β-carborundum, complex of O incorporated on the C sublattice and O incorporated on the C sublattice | DFT-HSE06 | pairing energy for (O_C-O_C)⁺⁴ from O_C⁺² + O_C⁺² (positive = bound) -1.60 eV | pairing energy for (O_C-O_C)⁺² from O_C⁺¹ + O_C⁺¹ (positive = bound) 0.75 eV
anatase (titanium(IV) oxide), complex of F incorporated on the O sublattice and a Ti-site vacancy | DFT-HSE06 (remark: the host may rearrange around v_Ti(0)) | pairing energy for EF at midgap (positive = bound) 0.66 eV
beta-Si3N4 (P63/m), C on Si's site next to interstitial O | DFT-HSE06 (remark: C_Si–O_i(0) can rearrange into a lower defect; C_Si–O_i can rearrange into a lower defect) | pairing energy for (C_Si-O_i)⁰ from C_Si⁰ + O_i⁰ (positive = bound) 1.55 eV
zinc-blende SiGe (F-43m), As on Si's site next to interstitial H, an ordered alloy | DFT-HSE06 (remark: As_Si–H_i can rearrange into a lower defect) | pairing energy for (As_Si-H_i)⁺² from As_Si⁺¹ + H_i⁺¹ (positive = bound) -0.36 eV
elemental silicon-I, complex of a substitutional Al impurity and a substitutional Te impurity | DFT-HSE06 | pairing energy for EF at the VBM (positive = bound) 1.32 eV | pairing energy for EF at midgap (positive = bound) 1.32 eV | pairing energy for EF at the CBM (positive = bound) 0.86 eV | pairing energy for neutral defects (positive = bound) 2.01 eV
m-zirconium(IV) oxide, complex of Sr incorporated on the Zr sublattice and Y incorporated on the Zr sublattice | DFT-HSE06 | pairing energy for EF at midgap (positive = bound) -0.29 eV | pairing energy for EF at the CBM (positive = bound) -0.29 eV
θ-Al2O3 (C2/m), Hf on Al's site next to Hf on Al's site | DFT-r2SCAN | pairing energy for (Hf_Al-Hf_Al)⁺² from Hf_Al⁺¹ + Hf_Al⁺¹ (positive = bound) -0.38 eV | pairing energy for (Hf_Al-Hf_Al)⁺¹ from Hf_Al⁰ + Hf_Al⁺¹ (positive = bound) 0.52 eV | pairing energy for (Hf_Al-Hf_Al)⁰ from Hf_Al⁰ + Hf_Al⁰ (positive = bound) 0.90 eV
monoclinic hafnium(IV) oxide, complex of W incorporated on the Hf sublattice and Y incorporated on the Hf sublattice | DFT-r2SCAN | pairing energy for (W_Hf-Y_Hf)⁺¹ from W_Hf⁺² + Y_Hf⁻¹ (positive = bound) 0.58 eV | pairing energy for (W_Hf-Y_Hf)⁰ from W_Hf⁺¹ + Y_Hf⁻¹ (positive = bound) 0.33 eV | pairing energy for (W_Hf-Y_Hf)⁻¹ from W_Hf⁰ + Y_Hf⁻¹ (positive = bound) 0.10 eV | pairing energy for (W_Hf-Y_Hf)⁻² from W_Hf⁻¹ + Y_Hf⁻¹ (positive = bound) -0.14 eV
cubic BAs (F-43m), As on B's site next to a vacancy of B | DFT-r2SCAN | pairing energy for (As_B-V_B)⁺¹ from As_B⁺² + V_B⁻¹ (positive = bound) 1.49 eV | pairing energy for (As_B-V_B)⁰ from As_B⁺¹ + V_B⁻¹ (positive = bound) 1.92 eV | pairing energy for (As_B-V_B)⁻¹ from As_B⁺¹ + V_B⁻² (positive = bound) 2.25 eV
ordered Hf0.5Zr0.5O2 (Pc, #7), complex of Sr incorporated on the Hf sublattice and Ta incorporated on the Hf sublattice, an ordered alloy | PBE0 | pairing energy for (Sr_Hf-Ta_Hf)⁻¹ from Sr_Hf⁻² + Ta_Hf⁺¹ (positive = bound) 0.47 eV | pairing energy for (Sr_Hf-Ta_Hf)⁻² from Sr_Hf⁻² + Ta_Hf⁰ (positive = bound) 0.10 eV | pairing energy for (Sr_Hf-Ta_Hf)⁻³ from Sr_Hf⁻² + Ta_Hf⁻¹ (positive = bound) -0.10 eV
rutile tin(IV) oxide, complex of an O-site vacancy and a H interstitial defect | DFT-HSE06 | pairing energy for (V_O-H_i)⁺³ from V_O⁺² + H_i⁺¹ (positive = bound) -0.60 eV
wurtzite gallium mononitride, complex of Mn incorporated on the Ga sublattice and interstitial Ga | DFT-HSE06 (remark: Mn_Ga–Ga_i(+2) has rearranged away from the named sites) | pairing energy for (Mn_Ga-Ga_i)⁺² from Mn_Ga⁻¹ + Ga_i⁺³ (positive = bound) 3.66 eV
alpha-quartz silicon(IV) oxide, complex of a Si-site vacancy and a Li interstitial defect | DFT-HSE06 (remark: the host may rearrange around v_Si–Li_i(0)) | pairing energy for (V_Si-Li_i)⁰ from V_Si⁻¹ + Li_i⁺¹ (positive = bound) 2.38 eV
boron nitride (F-43m, #216), complex of Be incorporated on the B sublattice and O incorporated on the N sublattice | PBE0 | pairing energy for (Be_B-O_N)⁰ from Be_B⁻¹ + O_N⁺¹ (positive = bound) 1.54 eV
2H-moly disulfide, complex of N incorporated on the S sublattice and a Mo-site vacancy | DFT-HSE06 (remark: the host may rearrange around N_S–v_Mo(-2); N_S–v_Mo can rearrange into a lower defect) | pairing energy for (N_S-V_Mo)⁻² from N_S⁻¹ + V_Mo⁻¹ (positive = bound) 0.08 eV
CaF2 (Fm-3m), Na on Ca's site next to interstitial H | DFT-r2SCAN | pairing energy for (Na_Ca-H_i)⁰ from Na_Ca⁻¹ + H_i⁺¹ (positive = bound) 1.08 eV | pairing energy for (Na_Ca-H_i)⁻² from Na_Ca⁻¹ + H_i⁻¹ (positive = bound) -0.37 eV